Sr4Ge5Si2 (P2/m) by r2SCAN -> mean Bader effective charge Q_B of Sr 1.35 e, mean Bader effective charge Q_B of Ge -0.83 e, mean Bader effective charge Q_B of Si -0.62 e
PdPt2Zn3 (P4/mmm) by r2SCAN -> incompressibility 185 GPa
La5IrIn (P4/mmm) by r2SCAN -> ⟨V_Bader⟩(La) 28.1 Å^3, ⟨V_Bader⟩(Ir) 35.4 Å^3, ⟨V_Bader⟩(In) 42.9 Å^3
Ag2ZrBr6 (R-3) by r2SCAN+rVV10 -> density of states effective mass for electrons 7.8 m0, effective DOS N_c (T = 300 K) 5.5e+20 per cm³, energy difference between the first and second conduction bands 0.16 eV, m_h* 3.0 m0, m*_DOS,h 9.7 m0, VB effective density of states at 300 K 7.6e+20 per cm³